Simulation summary

Task: estimate the HSE06 result for monoclinic BeZn₂CdTe₄ (Pm, No. 6).
Answer: Be-site bond length averaged over the 4 nearest neighbours 2.492 angstrom